Calculated properties

| Compound | Method | Remark | Result |
|---|---|---|---|
| Pmmn Ag3Sn(100) on C2/c ZnSiO3(100) | r2SCAN+rVV10 with HSE06 band edges | this method failed a lab check: a barrier's change between two metals on one substrate | Schottky barrier to the conduction band 2.33 eV; Schottky barrier to the valence band 3.22 eV |
| Ni(001)–La-terminated La₂SiO₅(010) interface | r2SCAN+rVV10 with HSE06 band edges | - | Schottky barrier to the conduction band 2.47 eV |
| SrGe/Si(110) interface | r2SCAN with HSE06 band edges | - | Schottky barrier to the conduction band 0.54 eV; Schottky barrier to the valence band 0.58 eV |
| monolayer HfSe₂/TiS₂ | r2SCAN+rVV10 with HSE06 band edges | this method failed a lab check: a barrier's change between two contacts, against spectra | Schottky barrier to the conduction band 1.041 eV; Schottky barrier to the valence band 0.095 eV |
| Pm3̄m ZrIr₃(110)/I4̄2d CuGaS₂(101) | r2SCAN+rVV10 with HSE06 band edges | this method failed a lab check: a barrier's change between two metals on one substrate | Schottky barrier to the conduction band 1.48 eV; Schottky barrier to the valence band 0.70 eV |
| Pnma SrNbO₃(100)/P4̄m2 InGaSb₂(100) [zincblende (110)] | r2SCAN+rVV10 with HSE06 band edges | this method failed a lab check: a barrier's change between two metals on one substrate | Schottky barrier to the conduction band 0.02 eV; Schottky barrier to the valence band 0.09 eV |
| monolayer MoSSe (Se side down)/As(0001) | r2SCAN+rVV10 with HSE06 band edges | this method failed a lab check: a barrier's change between two contacts, against spectra | Schottky barrier to the conduction band 0.672 eV; Schottky barrier to the valence band 1.275 eV |
| Pb/InAlP₂(110) interface | r2SCAN with HSE06 band edges | this method failed a lab check: a barrier's change between two contacts on one III–V crystal; this method failed a lab check: a barrier's change between two nitrides or other such compounds on Si or Ge | Schottky barrier to the conduction band 1.29 eV; Schottky barrier to the valence band 0.95 eV |
| Ag(001)–CaF₂(111) interface | r2SCAN+rVV10 with HSE06 band edges | - | Schottky barrier to the conduction band 3.68 eV |
| I4/mmm VNi₃(101)/I4₁/a BaWO₄(001), coincidence cell 3 | r2SCAN+rVV10 with HSE06 band edges | this method failed a lab check: a barrier's change between two metals on one substrate | Schottky barrier to the conduction band 1.47 eV; Schottky barrier to the valence band 4.75 eV |
| monolayer WSi2N4 on W(111) | r2SCAN+rVV10 with HSE06 band edges | this method failed a lab check: a barrier's change between two contacts, against spectra | Schottky barrier to the conduction band 0.444 eV; Schottky barrier to the valence band 2.25 eV |
| I4/m Ti₄O₅(001)/I4/mmm Ca₄Bi₂O(001) | r2SCAN+rVV10 with HSE06 band edges | this method failed a lab check: a barrier's change between two metals on one substrate | Schottky barrier to the conduction band 0.74 eV; Schottky barrier to the valence band 0.18 eV |
| CoGa on AlN(0001) | r2SCAN with HSE06 band edges | this method failed its lab check | Schottky barrier to the conduction band 2.59 eV; Schottky barrier to the valence band 3.01 eV |
| ZrRu/AlGaSb₂(001) interface | r2SCAN with HSE06 band edges | this method failed its lab check | Schottky barrier to the conduction band 0.54 eV; Schottky barrier to the valence band 0.31 eV |
| TiCu₂Al/GaAs(110) interface | r2SCAN with HSE06 band edges | this method failed its lab check | Schottky barrier to the conduction band 0.35 eV; Schottky barrier to the valence band 0.87 eV |
| P4/mmm MnIr(101)/P4₂/mnm FeF₂(101) | r2SCAN+rVV10 with HSE06 band edges | this method failed a lab check: a barrier's change between two metals on one substrate | Schottky barrier to the conduction band 2.08 eV; Schottky barrier to the valence band 1.63 eV |
| Pm3̄m Fe₄N(100)/P4/nmm LaCuOS(001) | r2SCAN+rVV10 with HSE06 band edges | this method failed a lab check: a barrier's change between two metals on one substrate | Schottky barrier to the conduction band 0.72 eV; Schottky barrier to the valence band 2.14 eV |
| Hf₅Sn₃/SiGe(100) interface | r2SCAN with HSE06 band edges | this method failed its lab check | Schottky barrier to the conduction band 0.56 eV; Schottky barrier to the valence band 0.47 eV |
| P2₁/m Ta₂Se₃(101̄)/Pmc2₁ AlGaN₂(010) [wurtzite (10-10)] | r2SCAN+rVV10 with HSE06 band edges | this method failed a lab check: a barrier's change between two metals on one substrate | Schottky barrier to the conduction band 2.35 eV; Schottky barrier to the valence band 2.04 eV |
| Cr₃Si/InAlAs₂(001) interface | r2SCAN with HSE06 band edges | this method failed a lab check: a barrier's change between two contacts on one III–V crystal; this method failed a lab check: a barrier's change between two nitrides or other such compounds on Si or Ge | Schottky barrier to the conduction band 0.57 eV; Schottky barrier to the valence band 0.79 eV |
| Ccce AuSn₄(010)/Fm3̄m CaS(100) | r2SCAN+rVV10 with HSE06 band edges | this method failed a lab check: a barrier's change between two metals on one substrate | Schottky barrier to the conduction band 1.20 eV; Schottky barrier to the valence band 2.20 eV |
| Rh(111) on ZrSiO4(100) (zircon structure) | r2SCAN+rVV10 with HSE06 band edges | - | Schottky barrier to the conduction band 2.72 eV |
| Gd3Si5 on InAlP2(001) | r2SCAN with HSE06 band edges | this method failed a lab check: a barrier's change between two contacts on one III–V crystal; this method failed a lab check: a barrier's change between two nitrides or other such compounds on Si or Ge; 4f levels left out | Schottky barrier to the conduction band 1.04 eV; Schottky barrier to the valence band 1.19 eV |
| Zr2Pd on diamond(110) | r2SCAN with HSE06 band edges | this method failed its lab check | Schottky barrier to the conduction band 4.31 eV; Schottky barrier to the valence band 0.99 eV |
| Fm3̄m LaSe(100)/I4/mmm Ba₂PbO₄(001) | r2SCAN+rVV10 with HSE06 band edges | this method failed a lab check: a barrier's change between two metals on one substrate | Schottky barrier to the conduction band -0.305 eV; Schottky barrier to the valence band 2.71 eV |
| Nb(110)–Si₂N₂O(110) interface | r2SCAN+rVV10 with HSE06 band edges | - | Schottky barrier to the conduction band 3.39 eV |
| monolayer GaS/IrO₂(110) | r2SCAN+rVV10 with HSE06 band edges | this method failed a lab check: a barrier's change between two contacts, against spectra | Schottky barrier to the conduction band 2.101 eV; Schottky barrier to the valence band 1.173 eV |
| monolayer WSSe (S side down)/Cd(101̄0) | r2SCAN+rVV10 with HSE06 band edges | this method failed a lab check: a barrier's change between two contacts, against spectra | Schottky barrier to the conduction band 0.39 eV; Schottky barrier to the valence band 1.54 eV |
| Fm3̄m Rh(111)/Imma SiB₃(110) | r2SCAN+rVV10 with HSE06 band edges | this method failed a lab check: a barrier's change between two metals on one substrate | Schottky barrier to the conduction band 0.900 eV; Schottky barrier to the valence band 1.29 eV |
| Mo/GaN(0001̄) interface | r2SCAN with HSE06 band edges | this method failed its lab check | Schottky barrier to the conduction band 1.89 eV; Schottky barrier to the valence band 1.26 eV |
| Pmmn Cu3Sn(001) on P-3m1 SnSe2(0001) | r2SCAN+rVV10 with HSE06 band edges | this method failed a lab check: a barrier's change between two metals on one substrate | Schottky barrier to the conduction band 0.14 eV; Schottky barrier to the valence band 1.13 eV |
| Fm3̄m NbN(100)/Pnma NdScO₃(100) | r2SCAN+rVV10 with HSE06 band edges | this method failed a lab check: a barrier's change between two metals on one substrate; 4f levels left out | Schottky barrier to the conduction band 1.97 eV; Schottky barrier to the valence band 4.15 eV |